Calculated properties

We ran DFT (r2SCAN) on LiSc2CoSi2 [P-62m, hexagonal] (remark: the magnetic order is undecided) and found that its total magnetic moment is 0.00 μB per formula unit.
We ran DFT (r2SCAN) on kesterite Cu2BeSnSe4 and found that its total magnetic moment is 0.00 μB per formula unit.
When Ga2GeO5 [P2/m, monoclinic] is calculated with DFT (r2SCAN), the total magnetic moment is 0.00 μB per formula unit.
We ran DFT (r2SCAN) on Li2MgZrO4 [I-4m2, tetragonal] and found that its total magnetic moment is 0.00 μB per formula unit.
When Hf3C2N [P-3m1] is calculated with DFT (r2SCAN), the total magnetic moment is 0.00 μB per formula unit.
We ran DFT (LDA) on Cu2FeSnS4 [I-42m, tetragonal] (remark: not the ground state) and found that its total magnetic moment is 3.83 μB per formula unit.
When TiV3O8 [Immm, orthorhombic] is calculated with DFT-PBEsol (remark: another spin order may be lower), the total magnetic moment is 3.00 μB per formula unit.
We ran DFT (r2SCAN) on TiTc2Mn [Fm-3m, cubic] and found that its total magnetic moment is 0.00 μB per formula unit.
We ran r2SCAN+U on Ba2CaUO6 [Fm-3m, cubic] and found that its total magnetic moment is 0.00 μB per formula unit.
We ran DFT (r2SCAN) on BaCu8P4 [I4/m, tetragonal] and found that its total magnetic moment is 0.00 μB per formula unit.
When MgMn2PdO6 [Cmmm, orthorhombic] is calculated with r2SCAN+U, the total magnetic moment is 6.0 μB per formula unit.
We ran optB86b-vdW on Rb2Ba2As [R-3m, rhombohedral] and found that its total magnetic moment is 0.00 μB per formula unit.